Simulation summary

polonium dioxide (PoO2) [#225] (+3% biaxial strain in the (001) plane, other dimensions held) was studied in HISS+SOC, where its lowest optical-branch frequency at the BZ center (negative for an imaginary mode) equals -200.5 cm⁻¹.

CsRb2CeCl6 [#14] was studied in r2SCAN+U, where its per-atom electron population of the occupied Cs(5p) states equals 6.0, its occupied Cs 5p band center relative to the valence band maximum equals -8.04 eV, its per-atom electron population of the occupied Rb(4p) states equals 6.0, its occupied Rb 4p band center relative to the valence band maximum equals -10.62 eV, its per-atom electron population of the occupied Ce(5d) states equals 1.5 and its per-atom electron population of the occupied Ce(4f) states equals 1.2.

Holes in LaY2N3 [#12] was studied in r2SCAN + SOC (remark: The undoped crystal's own electrons and holes change the coefficient by 10 μV/K or more up to 10¹⁸ per cm³ at 600 K and up to 10¹⁹ at 900 K, and the second set's often at heavier doping and lower temperature too. Those values, of which some even have their sign reversed, hang on the gap, and on giving electrons and holes the same relaxation time. r2SCAN usually makes a gap too narrow. HSE06 gives these bands a gap of 1.04 eV), where its 900 K Seebeck coefficient when doped to 1e+18 carriers per cubic centimeter equals -144 uV/K, its 900 K Seebeck coefficient when doped to 1e+19 carriers per cubic centimeter equals 218 uV/K, its 900 K Seebeck coefficient when doped to 1e+20 carriers per cubic centimeter equals 385 uV/K and its 900 K Seebeck coefficient when doped to 1e+21 carriers per cubic centimeter equals 205 uV/K.

Within r2SCAN, NbVMo2B4 [Amm2] is found to have a formation enthalpy of -0.7 eV per atom.

Fe2Si8As3P5 [P1] was studied in HSE06, where its density equals 4.008 g/cm³, its mean NN distance equals 2.263 Å, its lattice constant a equals 6.124 Å, its b equals 6.292 Å, its lattice parameter c equals 8.606 Å and its mean interatomic distance between phosphorus and its 4 nearest neighbouring atoms equals 2.299 Å.

Within r2SCAN+U, Cs5Np2F12 [P-1] is found to have a calculated SOC-corrected band gap of 0.00 eV.

VMnRuZn [#216] was studied in r2SCAN, where its per-atom electron population of the occupied V(3d) states equals 3.9, its occupied V 3d band center relative to the Fermi level equals -2.40 eV, its per-atom electron population of the occupied Mn(3d) states equals 5.7, its occupied Mn 3d band center relative to the Fermi level equals -3.04 eV, its per-atom electron population of the occupied Ru(4d) states equals 7.6 and its occupied Ru 4d band center relative to the Fermi level equals -2.83 eV.

ordered Cd0.5Zn0.5GeP2 [#82] was studied in r2SCAN + SOC, where its intrinsic a-axis thermopower at 900 K equals -217 uV/K and its thermoelectric power of the undoped crystal parallel to the c axis at 900 K equals -86 uV/K.

CuRuO3 [#204] was studied in r2SCAN+U, where its R(450 nm) equals 31 %, its R(550 nm) equals 27 %, its R(633 nm) equals 27 % and its R(650 nm) equals 27 %.

C9H17NO4 [#4] was studied in r2SCAN+rVV10, where its elastic constant C11 equals 19.8 GPa, its elastic constant C12 equals 7.1 GPa, its elastic constant C13 equals 11.1 GPa, its elastic constant C22 equals 24.6 GPa, its elastic constant C23 equals 12.1 GPa and its elastic constant C33 equals 19.3 GPa.

gamma-yttrium pyrosilicate [#14] (at 600 K) was studied in r2SCAN, where its κL along a equals 2.9 W/m-K, its phonon thermal conductivity along b equals 3.1 W/m-K and its κL along c equals 3.2 W/m-K.

Within r2SCAN, Ca3Ga4Ge4 [#12] (remark: metallic, and in good metals electrons carry most of the heat) is found to have a bulk modulus divided by modulus of rigidity of 2.14, a longitudinal sound velocity of 4.36 km s⁻¹, a S-wave velocity VS of 2.34 km s⁻¹, a Debye sound velocity vD of 2.61 km s⁻¹, a Debye temperature TD of 278 K and a κ_min of 0.64 W/m-K.

a CuAl (11-2)/cubic HfO2 (110) stack was studied in r2SCAN+rVV10 (remark: this method failed a lab check: work of separation), where its work of separation per unit area equals 1.81 J m-2.

Within r2SCAN+rVV10, the (131) surface of YBeGe2 [Cmcm] is found to have a WF of 4.1 eV.

Within r2SCAN+rVV10 with HSE06 band edges, a selenium atom occupying a tellurium lattice site in InGeTe3 [#162] (in the growth that favours it most) is found to have a defect formation energy with EF halfway between the VBM and CBM of 0.07 eV.

CaCu3(P2O7)2 [#14] was studied in r2SCAN+U, where its mean Bader atomic volume of calcium equals 13.1 Å^3, its mean Bader atomic volume of copper equals 9.0 Å^3, its mean Bader atomic volume of phosphorus equals 2.8 Å^3 and its mean Bader atomic volume of oxygen equals 13.9 Å^3.

Y5Pd2Ag [#140] was studied in r2SCAN, where its nearest-neighbour spacing d(Pd–Pd) equals 2.95 Å, its Y–Pd nearest-neighbor distance equals 2.95 Å and its Y–Ag nearest-neighbor distance equals 3.27 Å.

K2Hg2TeO6 [#12] was studied in r2SCAN, where its effective mass of electrons along the crystallographic b axis equals 0.30 m0, its electron effective mass me* at 5° from a equals 0.35 m0 and its electron m* at 5° relative to the a–b plane normal equals 0.69 m0.

Within TPSS, Nb3Pd [#123] is found to have a Fermi velocity averaged over the Fermi surface of 3.703 10⁵ m/s and an E − E(Pm-3n) of 45.77 meV atom⁻¹.

Ti8BiSb2 [#12] was studied in r2SCAN, where its DOS(EF) equals 0.55 per eV per atom.

The (10-11) surface of Pr3TiSb5 [P63/mcm] (ending in half a plane of TiSb2 over Pr) was studied in r2SCAN+rVV10, where its outward displacement of the outermost Sb atoms relative to the slab centre equals 0.09 Å and its outward displacement of the outermost Ti atoms relative to the slab centre equals -0.32 Å.

orthorhombic SrCuO2 (+1.2% shear strain between [010] and [001]) was studied in PBEsol, where its lowest optical-branch frequency at the BZ center (negative for an imaginary mode) equals 83.00 cm⁻¹.

WNi5Cu2 [#139] was studied in r2SCAN, where its formation enthalpy equals 0.0 eV per atom.

Within r2SCAN, K3Pu(BO3)2 [C2/m] is found to have an energy above the ground-state hull of 0.0 meV atom⁻¹, a cohesion energy of 5.51 eV per atom, a density of 4.33 g/cm³ and a formation energy per atom including spin-orbit coupling of -2.569 eV per atom.